Simulation summary

| Compound | Space group | Theory | Result |
|---|---|---|---|
| NiSi4Ti2Zr | Pm, No. 6 | PBEsol | volume of the conventional unit cell 120.5 Å³; number of formula units Z 1 |
| GeMgO4Zn | Imma, No. 74 | PBE | volume of the unit cell 296.4 Å³; number of atoms in the cell 28 |
| AlTaO4 (aluminum tantalate) | C2/m, No. 12 | SevenNet-0 (machine-learned potential) | volume of the conventional unit cell (Z = 4) 290.4 Å³ |
| Ga5P4Sb | R3m | PBEsol | unit cell volume (hexagonal axes) 650.0 Å³; number of atoms in the cell 30 |
| As3In4Na4P | P1, No. 1 | r2SCAN | unit cell volume 318.0 Å³; number of formula units Z 1 |
| ClNSc2 | R-3m, No. 166 | r2SCAN | cell volume (hexagonal axes, 12 atoms) 179.6 Å³; volume per atom 14.97 Å³ |
| Ca2H4Pt | I4/mmm, No. 139 | HSE06 | cell volume V (14 atoms) 172.6 Å³ |
| Hf3Pt3Sb4 | I-43d, No. 220 | r2SCAN+rVV10 | unit-cell volume 822.0 Å³; number of atoms in the cell 40; volume per atom 20.55 Å³ |